Formula	Symmetry	System	Functional	Result	experiment
AgCs2As	Cmcm, orthorhombic	+1.5% biaxial strain in the (001) plane	PBEsol	lowest zone-center optical phonon frequency (negative if imaginary) 36.97 1/cm	-
Gd2SiI2	P-3m1	-	r²SCAN+rVV10	Gd–Si nearest-neighbor distance 2.91 Å; Gd–I nearest-neighbor distance 3.17 Å	-
CrRuIrGa	F-43m	-	r2SCAN	elastic shear modulus 146 GPa; E 366 GPa; Poisson's ratio 0.26; calculated density 12.8 g/cm^3; bulk modulus −V(∂P/∂V) 252 GPa; universal elastic anisotropy (AU) 0.16	-
Ir5Rh4Co	P4/mmm, tetragonal	-	r²SCAN + SOC	Co orbital magnetic moment (spin quantization axis along c) 0.072 μB; Co orbital magnetic moment (spin quantization axis along [110]) 0.096 μB	-
Y2Zr4Ga3N3	C2/c	-	r2SCAN	density of states at the Fermi energy 0.36 per eV per atom	-
AuCuCa	C2/m, monoclinic	-	r2SCAN	elastic stiffness constant C44 26.4 GPa; elastic stiffness constant C55 28.8 GPa; elastic stiffness constant C66 28.0 GPa; elastic stiffness constant C15 8.3 GPa; elastic stiffness constant C25 18.1 GPa; elastic stiffness constant C35 2.6 GPa	-
Al5CuTi2	Pbam, orthorhombic	-	r2SCAN	elastic shear modulus 93 GPa; E 223 GPa	-
Pb2RaS3	Immm, orthorhombic	-	r²SCAN+rVV10	effective electron mass in the b direction 0.13 mₑ; electron effective mass along a 0.77 mₑ; electron effective mass along the c axis 1.6 mₑ	-
Al2AgLa2	C2/m, monoclinic	-	r2SCAN	electric field gradient Vzz at Ag 5.07 ×10²¹ V/m²; η of the EFG at Ag 0.67	-
Ni2PbTl3F9	P-3m1, trigonal	-	r²SCAN+U	average Bader charge of Tl 0.88 e; average Bader charge of Pb 1.60 e; average Bader charge of Ni 1.49 e; average Bader charge of F -0.80 e	-
Zn2Rh3Nb	P4/mmm, tetragonal	-	r2SCAN	intraband plasma frequency 3.06 eV; √⟨v_F²⟩ 3.40 ×10⁵ m/s; resistivity–mean free path product (ρλ) 21.0 ×10⁻¹⁶ Ω m²; plasma frequency along the direction where it is lowest 3.02 eV; largest principal value of ωp 3.08 eV; resistivity scaling figure of merit ρλ for the best axis 18.6 ×10⁻¹⁶ Ω m²	-
Mn2Pt9Al	P4/mmm	-	r2SCAN	intraband plasma frequency 4.72 eV; √⟨v_F²⟩ 4.10 ×10⁵ m/s; resistivity–mean free path product (ρλ) 9.96 ×10⁻¹⁶ Ω m²; plasma frequency along the direction where it is lowest 4.39 eV; largest principal value of ωp 4.87 eV; resistivity scaling figure of merit ρλ for the best axis 9.37 ×10⁻¹⁶ Ω m²	-
AlSc2La	P4/mmm, tetragonal	-	r2SCAN	intraband plasma frequency 3.18 eV; √⟨v_F²⟩ 3.67 ×10⁵ m/s; resistivity–mean free path product (ρλ) 19.3 ×10⁻¹⁶ Ω m²; plasma frequency along the direction where it is lowest 2.80 eV; largest principal value of ωp 3.36 eV; resistivity scaling figure of merit ρλ for the best axis 17.8 ×10⁻¹⁶ Ω m²	-
cubic ZrOS	-	Zr 3d5/2 level	HSE06	binding energy with respect to the top of the valence band 179.03 eV	-
Ta2PdSe7	C2/m	-	r²SCAN+rVV10	enthalpy of formation -0.7 eV/atom	-
ZnMg3O4	R-3m, rhombohedral	at 300 K	r2SCAN	frequency at 50% cumulative lattice thermal conductivity for 100 nm grains 230 1/cm; frequency at 90% cumulative lattice thermal conductivity for 100 nm grains 417 1/cm	-
CrZnY2O6	P-1, triclinic	-	r²SCAN+U	band gap pressure coefficient 1.3 meV/GPa; computed volume deformation potential of the band gap aV -0.20 eV; computed change in the smallest direct energy gap per unit volumetric strain -0.16 eV; logarithmic volume derivative of the magnetic moment 0.35; bulk modulus −V(∂P/∂V) 160 GPa	-
NbCu2KSe4	Ama2, orthorhombic	H interstitial defect	HSE06	(−/+) CTL above the VBM 1.29 eV; (−/+) CTL below the CBM 0.93 eV	-
ZrSi2	Cmcm	-	optB88-vdW	enthalpy of formation -0.6 eV/atom	formation enthalpy = -159.4 kJ/mol (orthorhombic, 298 K)
Cu8Rb3Se6	C2/m, monoclinic	-	r2SCAN	average Bader charge of Rb 0.79 e; average Bader charge of Cu 0.34 e; average Bader charge of Se -0.85 e	-
PaRb3Te4	Cmmm, orthorhombic	-	r²SCAN+rVV10	Te 5s-band center vs. VBM (occupied states) -9.89 eV; per-atom electron population of the occupied Te(5p) states 4.7; Te 5p-band center vs. VBM (occupied states) -1.43 eV	-
CaLaFeO4	I4mm	-	r²SCAN+U	ΔE to next VB (same spin) 0.30 eV	-
mullite-type Mn2YbO5	-	-	r²SCAN+U	per-atom electron population of the occupied O(2p) states 5.0; O 2p-band center vs. EF (occupied states) -3.52 eV	-
AlCuPd4	Cmmm, orthorhombic	-	r2SCAN	real permittivity ε′ at 633 nm -9.1; imaginary dielectric function ε2(633 nm) 16	-
SnBiCl5	P21, monoclinic	-	r²SCAN+rVV10	computed bandgap 2.3 eV	-
Co3Rh2	I4/mmm, tetragonal	-	PBEsol+SOC	magnetic moment per atom 1.0 μB per atom	-
Pd2Ta3	I4/mmm, tetragonal	-	r2SCAN	enthalpy of formation -0.3 eV/atom	-
ZrDyB4	P6/mmm, hexagonal	-	phonons alone in r²SCAN, at 300 K	electron λ_mfp (300 K, r2SCAN) 15.2 nm	-
Zr6As2O	C2/m, monoclinic	-	r2SCAN	per-atom electron population of the occupied Zr(4d) states 3.0; Zr 4d-band center vs. EF (occupied states) -1.92 eV; per-atom electron population of the occupied As(4s) states 1.5; As 4s-band center vs. EF (occupied states) -11.98 eV; per-atom electron population of the occupied As(4p) states 3.7; As 4p-band center vs. EF (occupied states) -4.15 eV	-
TiN(001) deposited on ζ-Fe2N-type Mo2C(110)	-	-	r²SCAN+rVV10	reversible work per unit area to separate the interface into two free surfaces 2.87 J m-2; min(W_sep, 2γ_metal) 2.87 J m-2; contact angle θ 52.5 deg; interfacial spacing d 1.88 Å	-
Fe2CuTlSe2S2	P2, monoclinic	-	r2SCAN	bulk modulus B0 22 GPa	-
RuCo3Sc2	R-3m, rhombohedral	-	r2SCAN	electric field gradient Vzz at Sc 0.84 ×10²¹ V/m²; η of the EFG at Sc 0.00; magnitude of the Sc quadrupole coupling constant 4.45 MHz; highest Sc NQR frequency 0.954 MHz; electric field gradient Vzz at Co -4.71 ×10²¹ V/m²; η of the EFG at Co 0.23	-